Computed values

| Formula | Symmetry | Functional | Remark | Result |
|---|---|---|---|---|
| Mo0.75W0.25Te2 on WTeS | - | HSE06 with r2SCAN's spin-orbit shift | - | computed lower sheet's gap 1.649 eV; computed upper sheet's gap 1.328 eV |
| VOF3 | Pc | r2SCAN+rVV10 | - | electron effective mass 5.80 m_e |
| Ba2Rh3Ge | R-3m | r2SCAN | - | electrons per atom (filled shells, Ge 4p) 3.1; band centre from the Fermi level (filled shells, Ge 4p) -2.97 eV |
| La2MgSb4 | P-4m2 | r2SCAN+rVV10 | - | colour CIELAB (L*) 69; colour CIELAB (a*) 1; colour CIELAB (b*) -6; colour CIELAB (C*) 6 |
| LaMg2InGe | I4mm | r2SCAN | - | field gradient Vzz (La) 4.39 ×10²¹ V/m²; field gradient's asymmetry (La) 0.00; quadrupole coupling size (La) 21.9 MHz; highest NQR line (La) 4.69 MHz; field gradient Vzz (Mg) -0.50 ×10²¹ V/m²; field gradient's asymmetry (Mg) 0.33 |
| yttrium monosilicide (010) [Cmcm]/Cu2CdSiS4 (010) [Pmn2_1] interface | - | r2SCAN+rVV10 with HSE06 band edges | this method failed a lab check: a barrier's change between two metals on one substrate | electron barrier 0.549 eV; hole barrier 1.81 eV |
| Tl3IrCl6 | P2_1/c | r2SCAN+rVV10 | - | energy above hull 33 meV/atom; cohesive energy 3.29 eV/atom; density 6.18 g/cm³; formation energy with spin-orbit coupling -0.987 eV/atom |
| iridium (111)/germanium dioxide (100) (rutile type) | - | r2SCAN+rVV10 | this method failed a lab check: a work of adhesion's change between two substrates | work of separation 0.95 J/m²; work of adhesion (at most twice the metal's surface energy) 0.95 J/m²; contact angle 132 degrees |